DFT results

| crystal | space group | functional | remark | result |
|---|---|---|---|---|
| YSc2Ga2N5 | R3m | r2SCAN meta-GGA | - | unit cell volume (hexagonal axes) 335.8 Å³; number of atoms in the cell 30 |
| cassiterite (SnO2) | - | r2SCAN meta-GGA | - | unit cell volume (Z = 2) 72.42 Å³; volume per atom 12.07 Å³ |
| La2MnGaO6 | P21/c | r²SCAN+U | - | volume of the conventional unit cell 240.4 Å³; number of atoms in the cell 20 |
| Ga3PAs2 | Imm2 | PET-OMAD-S (machine-learned potential) | - | conventional cell volume 261.4 Å³; number of atoms in the cell 12 |
| YSbAs2 | Pm | r²SCAN+rVV10 | - | conventional cell volume (Z = 1) 101.5 Å³ |
| AgAsF4 | Cmmm | DFT (PBEsol) | - | conventional cell volume (12 atoms) 188.6 Å³ |
| RhSn2 | Fm-3m | PET-OMat-S (machine-learned potential) | - | unit cell volume (Z = 4) 263.4 Å³; volume per atom 21.95 Å³ |
| Pb4SeTe3 | R-3m | PET-MAD-S 1.6 (machine-learned potential) | - | volume of the unit cell (hexagonal axes) 809.9 Å³; number of formula units Z 3 |
| GdPdIn | P-62m | DFT (PBE) | - | cell volume (Z = 3) 204.3 Å³ |
| Na4Al3BS8 | C2 | r²SCAN+rVV10 | - | cell volume V 656.6 Å³; number of formula units Z 2 |
| 2H-WTe2 | P63/mmc | rev-vdW-DF2 | - | unit cell volume 153.8 Å³; number of atoms in the cell 6 |
| BaMgAsF | P4/nmm | vdW-DF-C09 | - | cell volume (Z = 2) 182.0 Å³ |
| LaZr2Ir2 | I4/mmm | PET-OMAD-S (machine-learned potential) | - | volume of the unit cell 222.7 Å³; number of atoms in the cell 10 |
| NaCaP | P4/nmm | DFT (PBEsol) | - | volume of the unit cell (6 atoms) 166.3 Å³ |
| L12 PtNi3 | Pm-3m | HSE06 hybrid DFT | - | conventional cell volume 50.66 Å³; number of formula units Z 1 |
| Li5TiP3 | C2/c | r2SCAN meta-GGA | - | volume of the unit cell 598.3 Å³; number of formula units Z 4 |
| HfTa3Ge2C3 | P3m1 | r²SCAN+rVV10 | - | conventional cell volume (9 atoms) 120.7 Å³ |
| Pb3SiGe4 | P3m1 | PBE+D3(BJ) | - | conventional cell volume 237.1 Å³; number of formula units Z 1; volume per atom 29.64 Å³ |
| KAg3Se2 | C2/m | r2SCAN meta-GGA | - | unit cell volume 287.8 Å³; number of atoms in the cell 12 |
| orthorhombic SrRuO3 | - | r2SCAN meta-GGA | - | volume of the conventional unit cell 242.6 Å³; number of atoms in the cell 20 |
| LaTi(BO3)2 | P21/m | r²SCAN+U | - | conventional cell volume (Z = 2) 230.8 Å³ |
| NaMnGa2As | P4/nmm | DFT (PBE) | - | unit cell volume 198.3 Å³; number of formula units Z 2; volume per atom 19.83 Å³ |
| CoAs3O9 | Cc | PBE+U | - | unit cell volume (52 atoms) 833.6 Å³; volume per atom 16.03 Å³ |
| ZrFe4Ge2 | P42/mnm | HSE06 hybrid DFT | doubtful | unit cell volume (Z = 2) 207.0 Å³ |